formula & space group & case & theory & result \\
\hline
vertical InOCl/HfSe$_{3}$ heterostructure of monolayers & - & - & r2SCAN+rVV10 & interlayer binding energy 11.1 meV Å⁻²; interlayer separation 3.46 Å; interface dipole -0.00433 eV \\
GaY2ScN4 & Cm & - & DFT-HSE06 & lowest zone-center optical phonon frequency (negative if imaginary) 35.63 cm⁻¹ \\
monoclinic Ga$_{2}$Li$_{2}$S$_{3}$Se & C2 & - & DFT-HSE06 & lowest zone-center optical phonon frequency (negative if imaginary) 100.1 cm⁻¹ \\
cubic FeMg$_{2}$H$_{6}$ & Fm-3m & strained +6.75% in shear between [110] and [001] & PBE0 & calculated lowest direct band-gap energy E$_{dir}$ 4.624 eV \\
β-Co$_{2}$As$_{2}$O$_{7}$ & C2/m & - & r2SCAN+U & electric field gradient (EFG) V$_{zz}$ at cobalt nuclei -8.85 ×10²¹ V/m²; EFG asymmetry parameter η at the Co site 0.86; magnitude of C$_{Q}$(Co) 89.9 MHz; highest ν$_{NQR}$(Co) 17.7 MHz; electric field gradient (EFG) V$_{zz}$ at arsenic nuclei 15.9 ×10²¹ V/m²; EFG asymmetry parameter η at the As site 0.02 \\
monoclinic PtSn$_{3}$S$_{5}$Te$_{3}$ & Cm & neutral missing Sn atom (VSn) (site 3 of 3), supercell size: 24 atoms & HSE06+D3(BJ) & electronic density of states near the Fermi level (within about 0.4 eV) 0.133 states/eV per atom \\
tetragonal Au$_{3}$Ag & I4/mmm & - & DFT-r2SCAN & density of electronic states at ε$_{F}$ 0.26 per eV per atom \\
rhombohedral C$_{12}$H$_{25}$Cl$_{3}$CuN$_{4}$ & R3 & - & DFT-HSE06 & calculated E$_{g}$^dir 3.31 eV \\